Simulation summary

A neutral vacant oxygen site in Ni5O4(AsO4)2 in C2, monoclinic (site 4c at 0.09 0.83 0.86, O-rich) was studied in r2SCAN+U, where its formation energy E_f equals 1.13 eV.
Within r²SCAN, BaFeN2 in Cmce, orthorhombic is found to have a largest sphere-integrated spin magnetic moment of 2.51 Bohr magnetons, a mean spin splitting ⟨ΔEs⟩ of the filled bands (topmost 1 eV) of 0.012 eV, a splitting between spin-up and spin-down bands averaged over the bottom 1 eV of empty states of 0.024 eV and a stabilization energy of the best altermagnetic state over the best competing magnetic state of -1.7 meV per magnetic atom.
La2MgHfO6 in R-3 was studied in HSE, where its calculated E_gap equals 6.27 eV.
Ra2TeF2 in I4/mmm, tetragonal was studied in r2SCAN+rVV10, where its energy separation between the two highest valence bands equals 0.00 eV.
MnIr3 in I4/mmm, tetragonal was studied in r²SCAN, where its L* value equals 85, its CIELAB red-green coordinate a* equals 2, its CIELAB b* equals -1 and its C* value in CIELAB color space equals 2.
Within HSE06+BSE, CsPbGaCl6 in P312, trigonal (on the lattice of CsPbInCl6) is found to have a ground-state direct-exciton binding energy of 1.491 eV, an energy of the lowest optically active exciton of 3.439 eV and a n at 589 nm including e–h interaction of 1.900.
Within r2SCAN+SOC, neutral antisite lead on the tin sublattice in Pb2CdSnSe4 in R-3m, rhombohedral (32-atom cell, from the pure elements) (remark: doubtful: it includes the strain energy of another functional's geometry) is found to have a formation energy E_f of -0.31 eV.
Within r2SCAN+D3(BJ), Ti2WMoSe8 in Imm2, orthorhombic is found to have a near-Fermi-level density of states (DOS, window half-width ≈ 0.4 eV) of 0.272 states/eV per atom.